WPt8 in I4/mmm, No. 139; r2SCAN meta-GGA; theoretical energy gap 0.00 eV
Cu4HgO5 in I4/m, No. 87; BLYP; theoretical energy gap 0.00 eV
NiPtCuAl3 in Pmm2, No. 25; AM05; theoretical energy gap 0.00 eV
TaMn in Pm-3m, No. 221; SCAN+rVV10; theoretical energy gap 0.00 eV
LuLaN2 in R-3m; HSE06 hybrid DFT; theoretical energy gap 0.86 eV
BiIn3Te4 in I4/mmm; HSE06 hybrid DFT; theoretical energy gap 0.00 eV
Cs2SbF5 in Cmcm; HSE06 hybrid DFT; theoretical energy gap 6.17 eV
NpPN in Cmcm, No. 63; r2SCAN meta-GGA; theoretical energy gap 0.00 eV